Calculated properties

Calculations on TiSSe (space group C2/m) with rev-vdW-DF2 yield a cell volume V of 246.1 Å³ and a number of atoms in the cell of 12.
With DFT-r2SCAN, we obtain for Pt3PdGe2Si2 (space group No. 6) a unit cell volume (8 atoms) of 125.8 Å³.
With MS-B86bl, we obtain for Fe3In (space group No. 221) a unit cell volume of 54.58 Å³ and a number of formula units Z of 1.
With rVV10, we obtain for WNbS3Te (space group No. 156) a unit-cell volume of 126.2 Å³, a number of formula units Z of 1 and a volume per atom of 21.04 Å³.
Calculations on Pb2TiO6 (space group Pbcn) with r²SCAN+rVV10 yield a unit cell volume (Z = 4) of 441.7 Å³.
Calculations on rock salt TmP with PET-OMat-S (machine-learned potential) yield a unit cell volume of 174.5 Å³ and a number of formula units Z of 4.
With DFT-PBEsol, we obtain for CsMo3S3 (space group P63/m) a volume of the unit cell (Z = 2) of 325.5 Å³.
Calculations on SnSi9 (space group R3m) with WC yield a unit cell volume (hexagonal axes) of 647.0 Å³, a number of formula units Z of 3 and a volume per atom of 21.57 Å³.
Calculations on BeCd3Hg3S7 (space group No. 160) with DFT (LDA) yield a volume of the conventional unit cell (hexagonal axes) of 962.5 Å³ and a number of atoms in the cell of 42.
With DFT-r2SCAN, we obtain for Cu3Au12Zn (space group No. 123) a cell volume V of 259.8 Å³, a number of formula units Z of 1 and a volume per atom of 16.24 Å³.
Calculations on CdZnTe2 (space group No. 156) with Stillinger-Weber (force field) yield a volume of the unit cell of 124.1 Å³ and a number of formula units Z of 1.
With HSE06+D3, we obtain for C14H8Se2 (space group No. 61) a conventional cell volume (96 atoms) of 1140 Å³ and a volume per atom of 11.88 Å³.
Calculations on TiPtPd (space group No. 129) with HSE12s yield a conventional cell volume (6 atoms) of 91.70 Å³ and a volume per atom of 15.28 Å³.
Calculations on Ru3CoAl6 (space group P3m1) with SevenNet-l3i5 (machine-learned potential) yield a unit cell volume of 151.5 Å³, a number of formula units Z of 1 and a volume per atom of 15.15 Å³.
Calculations on Zr2Sn3 (space group C2/m) with DFT-r2SCAN yield a volume of the unit cell (Z = 2) of 230.6 Å³ and a volume per atom of 23.06 Å³.
Calculations on ZnGeO2 (space group No. 129) with DFT (LDA) yield a volume of the conventional unit cell (8 atoms) of 101.4 Å³ and a volume per atom of 12.68 Å³.
With DFT-PBEsol, we obtain for TiIrRhIn (space group No. 119) a cell volume (8 atoms) of 122.7 Å³ and a volume per atom of 15.34 Å³.
With DFT-PBEsol, we obtain for SrSnP (space group P4/nmm) a unit-cell volume (6 atoms) of 166.0 Å³ and a volume per atom of 27.66 Å³.
With DFT-r2SCAN, we obtain for Ba2LuScH2O4 (space group No. 139) a unit cell volume (Z = 2) of 293.8 Å³.
With r²SCAN+rVV10, we obtain for MgHg3Te4 (space group No. 31) a cell volume of 550.6 Å³ and a number of formula units Z of 2.
Calculations on Lu4Se5S (space group No. 6) with DFT-r2SCAN yield a unit cell volume (10 atoms) of 270.3 Å³ and a volume per atom of 27.03 Å³.
Calculations on SO2 (space group No. 41) with r²SCAN+D3(BJ) (remark: doubtful) yield a cell volume of 208.5 Å³ and a number of atoms in the cell of 12.
With DFT-PBEsol, we obtain for lautite (CuAsS) (space group No. 62) a unit cell volume of 226.3 Å³ and a number of atoms in the cell of 12.
Calculations on CuPtO4 (space group No. 109) with DFT-r2SCAN yield a cell volume V (24 atoms) of 246.0 Å³.
Calculations on Ni8O7(O2) (space group No. 166) with r²SCAN+U+rVV10 yield a cell volume (hexagonal axes, 51 atoms) of 464.6 Å³ and a volume per atom of 9.110 Å³.
Calculations on Li2Tl2SiTe4 (space group No. 72) with r²SCAN+rVV10 yield a unit cell volume (Z = 4) of 1094 Å³.
With DFT-PBEsol, we obtain for Mg3Pt3Ge (space group No. 166) a cell volume V (hexagonal axes, Z = 3) of 357.0 Å³.
Calculations on BeCd3O4 (space group No. 121) with DFT (LDA) yield a cell volume V of 201.2 Å³, a number of formula units Z of 2 and a volume per atom of 12.57 Å³.
With DFT-PBE, we obtain for Ir3Te5Se (space group Cm) a cell volume V of 428.9 Å³, a number of formula units Z of 2 and a volume per atom of 23.83 Å³.
Calculations on AcLuTe3 (space group No. 63) with DFT-r2SCAN yield a unit cell volume of 691.4 Å³ and a number of formula units Z of 4.
Calculations on CdCl2-type CdBr2 with rev-vdW-DF2 yield a cell volume (hexagonal axes) of 262.2 Å³, a number of formula units Z of 3 and a volume per atom of 29.13 Å³.
Calculations on PbLaBiZrO6 (space group No. 146) with SevenNet-0 (machine-learned potential) yield a unit-cell volume (hexagonal axes) of 495.3 Å³, a number of atoms in the cell of 30 and a volume per atom of 16.51 Å³.